crystal  symmetry  system  theory  remark  total magnetic moment in charge state -5 [μB]
HfZrO4  Pc  Sc on Hf's site next to W on Hf's site, an ordered alloy  HSE06 hybrid DFT  some electrons of Sc_Hf–W_Hf(-5) may be the host's own  0